Simulation summary

formula & space group & case & theory & remark & highest optical phonon frequency at Γ [cm⁻¹] \\
\hline
SrCo$_{2}$P$_{2}$ & P3$_{2}$21, trigonal & - & DFT (PBEsol) & without LO-TO splitting & 455 \\
ScRh$_{2}$PtB & P4/mmm, tetragonal & - & DFT (PBEsol) & without LO-TO splitting & 637 \\
K6OTe2 & Fm-3m & - & SevenNet-l3i5 (machine-learned potential) & without LO-TO splitting & 270 \\
Rb$_{2}$NaMnF$_{6}$ & I4/mmm, tetragonal & - & r2SCAN+U & without LO-TO splitting & 554 \\
Ca$_{3}$MgSn$_{2}$ & Ibam, orthorhombic & - & DFT (r2SCAN) & without LO-TO splitting & 256 \\
Cd$_{4}$BeSe$_{2}$Te$_{3}$ & Imm2, orthorhombic & - & PET-OMat-S (machine-learned potential) & without LO-TO splitting & 425 \\
Co2MnSn & Fm-3m & - & DFT (r2SCAN) & without LO-TO splitting & 249 \\
Cu$_{3}$CrO$_{6}$ & R$\bar{3}$, rhombohedral & - & DFT (r2SCAN) & without LO-TO splitting & 625 \\
γ-ZrH & P4$_{2}$/mmc, tetragonal & +0.8% isotropic strain within the (001) plane & DFT (PBEsol) & without LO-TO splitting & 1334 \\
CaPt$_{3}$ZnAl & P2/m, monoclinic & - & DFT (r2SCAN) & without LO-TO splitting & 338 \\
MgNiCuZn & F$\bar{4}$3m, cubic & P = 2.5 GPa & PET-OMat-S (machine-learned potential) & without LO-TO splitting & 311 \\
MgAu2SiSe4 & I-42m & - & PET-OMAD-S (machine-learned potential) & without LO-TO splitting & 380 \\
ordered Ba$_{0.5}$Ca$_{0.5}$SeO$_{3}$ & R$\bar{3}$, rhombohedral & - & hybrid DFT (HSE06) & without LO-TO splitting & 827 \\
Mg$_{8}$Cu$_{2}$AlZn & P422, tetragonal & - & SevenNet-l3i5 (machine-learned potential) & without LO-TO splitting & 287 \\
Ti2Cu3Ga & Cmmm & - & DFT (PBEsol) & without LO-TO splitting & 272 \\
ordered InAs$_{0.4}$Sb$_{0.6}$ & R$\bar{3}$m, rhombohedral & - & DFT (PBEsol) & without LO-TO splitting & 127 \\
RbF$_{2}$ & I4/mmm, tetragonal & uniaxial ε_[100] = +3%, ε$_{⊥}$ = 0 & hybrid DFT (HSE06) & without LO-TO splitting & 430 \\
TaNbVN3 & Amm2 & - & DFT (PBEsol) & without LO-TO splitting & 635 \\
Ti$_{3}$CuAl$_{2}$ & P4/mmm, tetragonal & - & MACE-MPA-0 (machine-learned potential) & without LO-TO splitting & 302 \\
Heusler MnCo$_{2}$Sb & - & - & PET-OMat-S (machine-learned potential) & without LO-TO splitting & 225 \\
TiMoN & P4/nmm & - & DFT (r2SCAN) & without LO-TO splitting & 619 \\
Rb2BaPt2(CN)8 & P4/mmm & - & DFT (r2SCAN) & without LO-TO splitting & 2230 \\
In$_{4}$GaScAs$_{6}$ & Pmm2, orthorhombic & - & PET-OMAD-S (machine-learned potential) & without LO-TO splitting & 274 \\
ordered In$_{0.75}$Ga$_{0.25}$P$_{0.75}$As$_{0.25}$ & Cm, monoclinic & +1.2% isotropic strain within the (001) plane & PET-MAD-S 1.6 (machine-learned potential) & without LO-TO splitting & 337 \\
CuRhO$_{2}$ & P6$_{3}$/mmc, hexagonal & - & DFT (r2SCAN) & without LO-TO splitting & 699 \\
Ag2PtF6 & R-3 & +1.5% shear strain between [1-100] and [0001] & DFT (PBEsol) & without LO-TO splitting & 555 \\
titanite-type CaSi$_{2}$O$_{5}$ & - & - & DFT (r2SCAN) & without LO-TO splitting & 1025 \\
α-VIr & Cmmm & -0.5% uniaxial strain along [100] & SevenNet-l3i5 (machine-learned potential) & doubtful: it relaxed to a cell whose proportions differ from the given one's by over 8%; without LO-TO splitting & 267 \\
Hf$_{5}$Mo & Cmmm, orthorhombic & in the Ta$_{5}$Mo lattice & DFT (r2SCAN) & without LO-TO splitting & 216 \\
H2AlCl5 & P1 & - & r2SCAN+D3(BJ) & without LO-TO splitting & 2805 \\
Cu$_{2}$SnO$_{2}$ & C2/c, monoclinic & - & PET-MAD-S 1.6 (machine-learned potential) & without LO-TO splitting & 574 \\
K$_{2}$NaSb & F$\bar{4}$3m, cubic & - & DFT (PBEsol) & without LO-TO splitting & 139 \\